{"compound": "LaSc2Pt4Al", "space_group": "R-3m", "method": "r²SCAN", "density of states at the Fermi level with spin-orbit coupling [per eV per atom]": 0.49, "cohesion energy calculated with SO coupling [eV atom⁻¹]": 5.71}
{"compound": "Os₃Eu₂B₅", "space_group": "C2", "method": "r²SCAN", "density of states at the Fermi level with spin-orbit coupling [per eV per atom]": 0.70}
{"compound": "shandite (Pb₂Ni₃S₂)", "method": "r²SCAN", "density of states at the Fermi level with spin-orbit coupling [per eV per atom]": 0.49}
{"compound": "PtV2Se6", "space_group": "C2/m", "method": "r²SCAN+rVV10", "density of states at the Fermi level with spin-orbit coupling [per eV per atom]": 0.35}
{"compound": "CuPd₃Sb", "space_group": "P2₁/m", "method": "r²SCAN", "density of states at the Fermi level with spin-orbit coupling [per eV per atom]": 0.28}
{"compound": "Pt₉RuMn₂", "space_group": "P4/mmm", "method": "r²SCAN", "density of states at the Fermi level with spin-orbit coupling [per eV per atom]": 0.71, "cohesion energy calculated with SO coupling [eV atom⁻¹]": 5.22}
{"compound": "Mn₄TaHf₃", "space_group": "P4/mmm", "method": "r²SCAN", "density of states at the Fermi level with spin-orbit coupling [per eV per atom]": 0.76, "cohesion energy calculated with SO coupling [eV atom⁻¹]": 4.85}
{"compound": "Zn₃PtBa₃", "space_group": "C2/m", "method": "r²SCAN", "density of states at the Fermi level with spin-orbit coupling [per eV per atom]": 0.60}
{"compound": "SnInZnSc", "space_group": "Pmmm", "method": "r²SCAN", "density of states at the Fermi level with spin-orbit coupling [per eV per atom]": 0.46}